{"formula": "In0.8125Ga0.1875P/In0.75Al0.25As0.0625P0.9375 on InP(110)", "xc": "HSE06 + spin-orbit coupling", "CBO (In0.75Al0.25As0.0625P0.9375 relative to In0.8125Ga0.1875P) [eV]": 0.249, "VBO (In0.8125Ga0.1875P relative to In0.75Al0.25As0.0625P0.9375) [eV]": 0.073, "theoretical band gap Eg of In0.8125Ga0.1875P [eV]": 1.310, "theoretical band gap Eg of In0.75Al0.25As0.0625P0.9375 [eV]": 1.632}
{"formula": "Ge/ZnSe on GaAs(110)", "xc": "HSE06 + spin-orbit coupling", "remark": "this method failed a lab check: barrier for electrons", "CBO (ZnSe relative to Ge) [eV]": 0.0523, "experiment": "the interface of Ge with ZnSe: conduction band offset = 0.51 eV (ZnSe's edge is the higher, average of several measurements, amorphous and crystalline Ge, photoemission)"}
{"formula": "InGaP (50% In)/AlAsP (43.75% P) heterojunction, pseudomorphic on GaAs(001)", "xc": "HSE06 + spin-orbit coupling", "CBO (AlAs0.5625P0.4375 relative to In0.5Ga0.5P) [eV]": -0.254, "VBO (In0.5Ga0.5P relative to AlAs0.5625P0.4375) [eV]": 0.228, "theoretical band gap Eg of In0.5Ga0.5P [eV]": 1.94, "theoretical band gap Eg of AlAs0.5625P0.4375 [eV]": 1.91}
{"formula": "Zn0.5Cd0.5S0.75Se0.25/Hg0.6875Zn0.1875Mg0.125S on GaAs(001)", "xc": "HSE06 + spin-orbit coupling", "CBO (Hg0.6875Zn0.1875Mg0.125S relative to Zn0.5Cd0.5S0.75Se0.25) [eV]": -0.903, "VBO (Zn0.5Cd0.5S0.75Se0.25 relative to Hg0.6875Zn0.1875Mg0.125S) [eV]": -0.224, "theoretical band gap Eg of Zn0.5Cd0.5S0.75Se0.25 [eV]": 2.288, "theoretical band gap Eg of Hg0.6875Zn0.1875Mg0.125S [eV]": 1.160}
{"formula": "InGaAs (68.75% In)/Al0.8125Ga0.1875As0.375Sb0.625 heterojunction, pseudomorphic on In0.75Al0.25As(001)", "xc": "HSE06 + spin-orbit coupling", "CBO (Al0.8125Ga0.1875As0.375Sb0.625 relative to In0.6875Ga0.3125As) [eV]": 1.14, "VBO (In0.6875Ga0.3125As relative to Al0.8125Ga0.1875As0.375Sb0.625) [eV]": -0.0900, "theoretical band gap Eg of In0.6875Ga0.3125As [eV]": 0.405, "theoretical band gap Eg of Al0.8125Ga0.1875As0.375Sb0.625 [eV]": 1.46}
{"formula": "Hg0.375Zn0.3125Mg0.3125S/CdS on GaAs(001)", "xc": "HSE06 + spin-orbit coupling", "CBO (CdS relative to Hg0.375Zn0.3125Mg0.3125S) [eV]": -0.134, "VBO (Hg0.375Zn0.3125Mg0.3125S relative to CdS) [eV]": -0.0424, "theoretical band gap Eg of Hg0.375Zn0.3125Mg0.3125S [eV]": 2.22, "theoretical band gap Eg of CdS [eV]": 2.04}
{"formula": "In0.25Ga0.75As0.25Sb0.75/AlGaSb (87.5% Al) heterojunction, pseudomorphic on InAs(001)", "xc": "HSE06 + spin-orbit coupling", "CBO (Al0.875Ga0.125Sb relative to In0.25Ga0.75As0.25Sb0.75) [eV]": 0.725, "VBO (In0.25Ga0.75As0.25Sb0.75 relative to Al0.875Ga0.125Sb) [eV]": 0.286, "theoretical band gap Eg of In0.25Ga0.75As0.25Sb0.75 [eV]": 0.347, "theoretical band gap Eg of Al0.875Ga0.125Sb [eV]": 1.36}
{"formula": "InAs/In0.8125Al0.1875As0.9375P0.0625 heterojunction, pseudomorphic on InAs(110)", "xc": "HSE06 + spin-orbit coupling", "CBO (In0.8125Al0.1875As0.9375P0.0625 relative to InAs) [eV]": 0.194, "VBO (InAs relative to In0.8125Al0.1875As0.9375P0.0625) [eV]": 0.067, "theoretical band gap Eg of InAs [eV]": 0.300, "theoretical band gap Eg of In0.8125Al0.1875As0.9375P0.0625 [eV]": 0.561}